{"formula": "NdVO4", "sg": "I41/amd, no. 141", "xc": "r2SCAN+D4", "unit cell volume [Å³]": 346.6, "number of formula units Z": 4, "volume per atom [Å³]": 14.44}
{"formula": "BaIrS2", "sg": "Cmcm, no. 63", "xc": "PET-MAD-S 1.6 (machine-learned potential)", "cell volume V (16 atoms) [Å³]": 393.6}